DFT results

crystal, space group, system, theory, result
YNiIn, Pnma, -, r2SCAN, Fermi-level DOS projected onto Y 4d orbitals (per eV per Y atom) 0.61; Fermi-level DOS projected onto Ni 3d orbitals (per eV per Ni atom) 0.39; Fermi-level DOS projected onto In 5s orbitals (per eV per In atom) 0.035; Fermi-level DOS projected onto In 5p orbitals (per eV per In atom) 0.50
ilmenite-type ZnGeO₃, No. 148, (0001)-plane biaxial strain: -2.4%, r2SCAN, softest optical mode frequency at q = 0 (negative if unstable) 140.2 cm^-1; mean clamped-ion dielectric constant 3.917; zero-frequency electronic refractive index (directional average) 1.979; birefringence (ne − no) -0.005
Sc3CuSi3, C2/m, -, r2SCAN, mean Bader effective charge QB of Sc 1.50 e; mean Bader effective charge QB of Cu -0.63 e; mean Bader effective charge QB of Si -1.28 e
cubic Fr₂RbMoF₆, No. 225, -, r²SCAN+U, electron DOS mass mde 0.26 m₀; conduction band effective density of states Nc at 300 K 3.3e+18 per cm³; energy separation to the next conduction band of the same spin 1.25 eV; E_CBM(opposite spin) − E_CBM 0.14 eV; hole effective mass mh* 40 m₀; hole DOS effective mass 32 m₀